Compound; Space group; Functional; Volume per atom [Å³/atom]
Ta2Nb5Cr; Pbam; r²SCAN; 17.6
BeAl2Te3Se; P1; GGA-PBEsol; 26.6